With DFT (r2SCAN), we obtain for InHfMn$_2$ (Fm$\bar{3}$m, cubic) a magnetic moment of 6.1 μB/formula unit.

With r2SCAN+U+rVV10, we obtain for FeCrBr4 (P21212) a total spin moment of 0.00 μB/formula unit.

With DFT-PBEsol, we obtain for NiFe$_2$ (I4/mmm, tetragonal) a total spin moment per formula unit of 5.76 μB.

With DFT-PBEsol, we obtain for Mn3Ga (Fm-3m) a total spin moment of 0.05 μB per formula unit.

Calculations on HfV2SSe5 (P3m1) with DFT (r2SCAN) (remark: another spin order may be lower) yield a total magnetic moment per formula unit of 2.13 μB.

With DFT (LDA), we obtain for rutile VO2 (P42/mnm) a total spin moment of 0.85 μB per formula unit.

With DFT (r2SCAN), we obtain for La2Rh2Sn (P4/mbm) a magnetic moment of 0.00 μB per formula unit.

With DFT (LDA), we obtain for Ti$_2$WSe$_6$ (P$\bar{3}$1m, trigonal) a total spin moment of 0.00 μB per formula unit.

Calculations on Sr$_{15}$GeO$_{16}$ (R3m, rhombohedral) with DFT (r2SCAN) yield a total moment μ$_{tot}$ of 0.00 μB per formula unit.

With DFT (r2SCAN), we obtain for NiCoFe$_6$ (P$\bar{6}$m2, hexagonal) (remark: another spin order may be lower) a net magnetic moment of 18.86 μB/formula unit.

Calculations on Hf$_9$Al$_2$Hg$_2$N$_6$ (P$\bar{3}$m1, trigonal) with DFT (r2SCAN) yield a net moment per formula unit of 0.00 μB.

With DFT (r2SCAN), we obtain for W$_3$Dy$_2$O$_{12}$ (R$\bar{3}$c, rhombohedral) (remark: 4f moments left out) a net magnetic moment of 0.00 μB per formula unit.